Calculated properties

Q: What does GGA-PBEsol give for PbSi5Ge6 [P3m1] (at 1.5 GPa)?
A: The volume is 22.2 Å³/atom.

Q: What does r²SCAN give for AgCoO2 [P63/mmc]?
A: The volume is 10.9 Å³/atom.